With DFT-HSE06, we obtain for BaS2 (barium disulfide) (No. 71) a unit cell volume (Z = 2) of 183.0 Å³.
Calculations on Hg2PCl (No. 160) with DFT-PBEsol yield a unit cell volume (hexagonal axes) of 334.1 Å³, a number of atoms in the cell of 12 and a volume per atom of 27.85 Å³.
Calculations on YAlN2 (No. 156) with RPBE yield a unit cell volume of 58.87 Å³ and a number of formula units Z of 1.
Calculations on Ag3Bi (Pmmn) with DFT-PBEsol yield a unit cell volume of 158.4 Å³ and a number of atoms in the cell of 8.
Calculations on wurtzite manganese selenide with DFT-r2SCAN yield a unit cell volume of 100.0 Å³, a number of atoms in the cell of 4 and a volume per atom of 25.01 Å³.
Calculations on C15 ZrMo2 (Fd-3m) with r²SCAN-L yield a unit cell volume (24 atoms) of 440.2 Å³.
With DFT-PBEsol, we obtain for Mn4Hg2S5Se (No. 156) a unit cell volume of 277.6 Å³, a number of formula units Z of 1 and a volume per atom of 23.13 Å³.
Calculations on Cs3Rb5S4 (Pm) with optB88-vdW yield a unit cell volume (12 atoms) of 453.5 Å³ and a volume per atom of 37.79 Å³.
With DFT-r2SCAN, we obtain for BaSrNbMoO6 (No. 129) a unit cell volume (Z = 2) of 267.8 Å³.
Calculations on Hg4SeS3 (No. 215) with DFT-PBEsol yield a unit cell volume (8 atoms) of 211.0 Å³ and a volume per atom of 26.37 Å³.
Calculations on UO2(OH)2·H2O (Pnc2) with r²SCAN+rVV10 yield a unit cell volume of 225.6 Å³ and a number of atoms in the cell of 20.
With DFT-r2SCAN, we obtain for Hf6FeAl2 (P-62m) a unit cell volume (Z = 1) of 175.3 Å³.
With r²SCAN+rVV10, we obtain for C7H10NO5P (No. 2) a unit cell volume of 421.4 Å³, a number of atoms in the cell of 48 and a volume per atom of 8.780 Å³.
With DFT-r2SCAN, we obtain for rock salt yttrium monosulfide (No. 225) a unit cell volume of 168.8 Å³ and a number of atoms in the cell of 8.
With rSCAN, we obtain for Y2CuIn (No. 225) a unit cell volume of 385.2 Å³, a number of formula units Z of 4 and a volume per atom of 24.08 Å³.
With SevenNet-l3i5 (machine-learned potential), we obtain for LaThPt4Si4 (Cmmm) a unit cell volume of 367.3 Å³, a number of formula units Z of 2 and a volume per atom of 18.37 Å³.
Calculations on Li2TaNbO4 (P-6m2) with DFT-r2SCAN yield a unit cell volume of 77.68 Å³ and a number of atoms in the cell of 8.
Calculations on LiNdS2 (R-3m) with DFT-r2SCAN yield a unit cell volume (hexagonal axes, Z = 3) of 266.4 Å³ and a volume per atom of 22.20 Å³.
With PET-OMAD-S (machine-learned potential), we obtain for InGeP (No. 186) a unit cell volume (Z = 2) of 127.6 Å³.
Calculations on Na2Zn2GeSn (No. 187) with PET-OMat-S (machine-learned potential) yield a unit cell volume of 126.9 Å³ and a number of formula units Z of 1.
Calculations on KTh2Te6 (No. 38) with r²SCAN+rVV10 yield a unit cell volume of 641.7 Å³, a number of atoms in the cell of 18 and a volume per atom of 35.65 Å³.
With DFT-PBEsol, we obtain for In4Ga3AlAs8 (No. 115) a unit cell volume of 406.7 Å³, a number of atoms in the cell of 16 and a volume per atom of 25.42 Å³.
Calculations on BaCu2O2 (No. 141) with SevenNet-0 (machine-learned potential) yield a unit cell volume of 339.8 Å³ and a number of atoms in the cell of 20.
With DFT-PBEsol, we obtain for Cs3BiTe3 (R3m) a unit cell volume (hexagonal axes, Z = 3) of 971.6 Å³.
With DFT (LDA), we obtain for ZrPtNiPd3 (No. 160) a unit cell volume (hexagonal axes, 18 atoms) of 264.3 Å³.
Calculations on Hf3Zr3PtNi (No. 146) with DFT-r2SCAN yield a unit cell volume (hexagonal axes, Z = 3) of 467.7 Å³.
With r²SCAN+rVV10, we obtain for Zr2TiS2Se4 (No. 156) a unit cell volume of 211.9 Å³ and a number of formula units Z of 1.
Calculations on Sr3VRhO6 (No. 167) with PBE+U yield a unit cell volume (hexagonal axes, Z = 6) of 903.5 Å³ and a volume per atom of 13.69 Å³.
Calculations on Ba4PtBiP (No. 123) with DFT-r2SCAN yield a unit cell volume of 262.7 Å³ and a number of formula units Z of 1.
Calculations on Ge2Si5C (No. 25) with DFT (LDA) yield a unit cell volume (Z = 1) of 139.0 Å³ and a volume per atom of 17.38 Å³.
With HSEsol, we obtain for Zn2P2S6 (C2/m) a unit cell volume of 404.6 Å³ and a number of formula units Z of 2.
Calculations on Y2PaCH4 (R3m) with DFT-r2SCAN yield a unit cell volume (hexagonal axes, Z = 3) of 309.6 Å³.